1. B14 H3 N15 Na2 O4 P2 (P-1): HSE06 computed direct band gap 5.78 eV
2. NaAg5Si3O9 (P212121): HSE06 computed direct band gap 2.61 eV